junction between β-Ga1.75Al0.25O3 and β-Ga1.75In0.25O3 (substrate: β-Al0.75In0.5Ga0.75O3(010)) / a dielectric-dependent hybrid + SOC (remark: this method failed a lab check: barrier for holes) / VBM of the first layer relative to the second layer: 0.0922 eV
In2 P2 Sr1 (space group P63/mmc) / HSE06 hybrid DFT / HSE06 Fermi surface complexity factor for electrons: 0.9 / HSE06 electron effective mass along the lightest direction: 0.10 mₑ / HSE06 electron effective mass along the heaviest direction: 0.13 mₑ / HSE06 minimum direct CB1–CB2 splitting near the CBM: 0.73 eV / assured electron Fermi-surface complexity factor Nv*K* at the HSE06 level: 0.9 / assured m*_DOS,e (HSE06): 0.11 mₑ